First-principles data

glassy silicon aluminum oxynitride (Al/(Si+Al) = 0.39, N/(N+O) = 0.23) by r²SCAN (remark: a learned potential made the glass) => formation energy per atom -2.484 eV atom⁻¹
amorphous Al40.5La36Si16.5Ta7 oxide by r²SCAN (remark: a learned potential made the glass) => formation energy per atom -3.328 eV atom⁻¹